First-principles data

Li3LaC3N6 [No. 161] was studied in r2SCAN+U ΔSCF, scaled to measurement, where its est. first 4f-to-5d transition energy of Ce(III) in absorption equals 3.23 eV. Within r²SCAN, Mn2VTi3 [No. 123] is found to have an electric field gradient (EFG) V_zz at vanadium nuclei of 1.61 ×10²¹ V/m², an electric field gradient asymmetry η at the vanadium nucleus of 0.00, a magnitude of the V quadrupole coupling constant of 2.02 MHz, a highest V NQR frequency of 0.434 MHz, an electric field gradient (EFG) V_zz at manganese nuclei of -1.43 ×10²¹ V/m² and an electric field gradient asymmetry η at the manganese nucleus of 0.00. SnAuCu [No. 139] was studied in r²SCAN, where its plasma frequency ω_p equals 7.14 eV, its rms Fermi velocity ⟨v_F²⟩^(1/2) equals 11.1 ×10⁵ m/s, its ρ·λ equals 11.2 ×10⁻¹⁶ Ω m², its minimum plasma frequency equals 5.39 eV, its highest plasma frequency ω_p in any direction equals 7.87 eV and its ρλ product along the best axis equals 9.50 ×10⁻¹⁶ Ω m². Within r2SCAN with HSE06 band edges, a Ti vacancy (V_Ti) in titanium pyroarsenate [No. 15] (Δμ at the growth limit of lowest defect ΔH_f) (remark: further charges may be stable) is found to have a defect formation energy at mid-gap of 7.32 eV. Within r2SCAN+rVV10, ThHgCl6 [No. 148] is found to have an E_form of -1.85 eV per atom. In8Co [No. 189] (biaxially strained by -1.5% in the (0001) plane) was studied in PBEsol, where its theoretical E_g equals 0.00 eV. Within HSE06+SOC, SnMgAg2Te4 [No. 121] is found to have an intrinsic charge-carrier density (n_i, 600 K) of 2.5e+16 cm^-3 and an intrinsic charge-carrier density (n_i, 900 K) of 5.6e+17 cm^-3. Within HSE06, a pair made of the Cu interstitial and N on the O site (Cu_i–N_O) in low quartz (silicon(IV) oxide) (remark: the host may rearrange around N_O–Cu_i(-2)) is found to have a metastable (-1/-2) thermodynamic transition level above the valence band edge of 6.19 eV and a metastable (-1/-2) thermodynamic transition level below the conduction band edge of 1.59 eV.